DFT results

crystal & space group & case & method & mean atomic volume [Å³ per atom] \\
\hline
orthorhombic Cs2Mg3Te4 & Ibam & - & r2SCAN+rVV10 & 37.4 \\
cubic ZrCo3B & Pm-3m & - & GAM & 11.4 \\
monoclinic La4IrTeSe2 & P2/m & - & r2SCAN+rVV10 & 29.7 \\
Hf3Pt2AuZn3 & P-62m & - & DFT (r2SCAN) & 17.2 \\
tetragonal CsNa2SbSe4 & I-42m & - & DFT-PBEsol & 32.9 \\
orthorhombic CuSi2P3 & Imm2 & - & PET-OMAD-S (machine-learned potential) & 17.7 \\
tetragonal CoPt6Cu & P4/mmm & - & DFT (r2SCAN) & 14.4 \\
rhombohedral Ag2InSnSb2 & R3m & -1.5% uniaxial strain along [0001] & HSEsol & 24.8 \\
Cd2Hg2ZnSe3S2 & Cm & -1% biaxial strain in the (100) plane & DFT-PBEsol & 25.5 \\
Zn4S3Te & R3m & at 2 GPa & PET-MAD-S 1.6 (machine-learned potential) & 21.1 \\
tetragonal CaLa2CoBi & P4/mmm & - & r2SCAN+rVV10 & 28.6 \\
monoclinic AgScSO5 & C2/c & - & DFT-PBEsol & 13.1 \\